Compound & Symmetry & Theory & Remark & Result \\
\hline
CoCuAl$_4$ & P4/mmm & MACE-MPA-0 (machine-learned potential) & - & unit cell volume 92.90 Å³; number of formula units Z 1 \\
NaCuC$_2$ & P4/mmm & DFT-HSE06 & - & unit-cell volume 71.34 Å³; number of atoms in the cell 4 \\
lithium oxide (Li$_2$O) & Fm$\bar{3}$m & DFT-PBEsol & - & unit cell volume 96.42 Å³; number of formula units Z 4; volume per atom 8.035 Å³ \\
ordered Ga$_{0.25}$Sc$_{0.25}$In$_{0.5}$N & Cm & DFT (LDA) & - & cell volume V 180.6 Å³; number of atoms in the cell 16; volume per atom 11.29 Å³ \\
EuIrGe & Pnma & PBE+U & - & unit cell volume 246.4 Å³; number of atoms in the cell 12 \\
Na$_2$SnGeBr$_6$ & R3 & DFT-r2SCAN & doubtful: the cell's symmetry or starting geometry may have kept it from a lower structure & conventional cell volume (hexagonal axes) 933.1 Å³; number of formula units Z 3 \\
CsCuF$_5$ & Immm & DFT-HSE06 & - & conventional cell volume 239.7 Å³; number of atoms in the cell 14 \\
B2SeS2 & C2/c & r²SCAN+rVV10 & - & cell volume (Z = 16) 1330 Å³ \\